According to r2SCAN with HSE06 band edges, interstitial H in Ca4SiN4 (space group P21/c) (in the growth that favours it most) (remark: further charges may be stable) has a formation energy at the VBM for charge state +1 of -0.89 eV and a formation energy at the VBM for charge state -1 of 2.12 eV.
At the r2SCAN with HSE06 band edges level, a Zn vacancy defect in ZnGa₂O₄ spinel (at the allowed chemical potentials that minimize its formation energy) shows a formation energy at the VBM for charge state +4 of 1.09 eV, a formation energy at the VBM for charge state +3 of 1.62 eV, a formation energy at the VBM for charge state +2 of 2.24 eV, a formation energy at the VBM for charge state -1 of 5.99 eV and a formation energy at the VBM for charge state -2 of 7.94 eV.
At the r2SCAN with HSE06 band edges level, a Mn-for-Y substitution in monoclinic YAl₇N₈ (space group Cm) (at the allowed chemical potentials that minimize its formation energy) (remark: Its formation energy is below zero at every Fermi level, so either the crystal takes up this defect in bulk, or a competing phase that would limit it isn't listed) shows a formation energy at the VBM for charge state +2 of -4.23 eV, a formation energy at the VBM for charge state +1 of -2.96 eV and a formation energy at the VBM for charge state -1 of 1.52 eV.
At the r2SCAN with HSE06 band edges level, a H vacancy defect in tetragonal CsRb₂CdH₅ (space group I4/mcm) (Wyckoff 4c, x = 0, y = 0, z = 0, at equilibrium with the competing phases the host would decompose into) (remark: further charges may be stable) shows a formation energy at the VBM for charge state +1 of -1.85 eV, a formation energy at the VBM for charge state 0 of 0.71 eV and a formation energy at the VBM for charge state -1 of 4.62 eV.